Computed values

* F3 Li1 Mn1 [Pc]: r²SCAN+U unit cell volume 449.6 Å³, number of atoms in the cell 40
* Pd2 Pt1 V3 [P4/mmm]: HSE06 unit cell volume (Z = 1) 82.59 Å³
* Ge1 Si1 [Imm2]: r2SCAN unit-cell volume 256.1 Å³, number of formula units Z 6, volume per atom 21.34 Å³
* Al2 Hf3 Nb1 [C2/m]: PET-OMAD-S (machine-learned potential) cell volume 224.9 Å³, number of formula units Z 2, volume per atom 18.75 Å³
* SnFCl [P4/nmm]: SevenNet-l3i5 (machine-learned potential) unit cell volume (6 atoms) 123.1 Å³
* Al1 Sr4 Zn1 [P4/mmm]: SCAN+rVV10 volume of the unit cell 224.1 Å³, number of atoms in the cell 6
* CaPbHgO4 [P2/m]: r2SCAN unit cell volume (14 atoms) 195.9 Å³
* cadmium polonide [F-43m]: r²SCAN+rVV10 cell volume V 301.5 Å³, number of formula units Z 4
* Na2CaZnF6 [P4/mmm]: PBEsol volume of the conventional unit cell 148.9 Å³, number of atoms in the cell 10
* ScAgSn [P63mc]: PBEsol unit cell volume 124.8 Å³, number of atoms in the cell 6
* niobium diarsenide [C2/m]: PBE volume of the unit cell 221.2 Å³, number of formula units Z 4
* Ga6 N5 P1 [P3m1]: GFN1-xTB (tight binding) cell volume V 176.0 Å³, number of formula units Z 1
* ZrP2 [Pnma]: MACE-MPA-0 (machine-learned potential) cell volume V 194.7 Å³, number of atoms in the cell 12, volume per atom 16.23 Å³
* Al4 Co4 Ta1 Ti3 [Pmm2]: PBEsol volume of the conventional unit cell (12 atoms) 161.4 Å³
* rubidium hexafluorohafnate [P-3m1]: RPBE unit cell volume 180.9 Å³, number of formula units Z 1
* Ga4 N1 P3 [R3m]: PBEsol cell volume V (hexagonal axes, 24 atoms) 428.9 Å³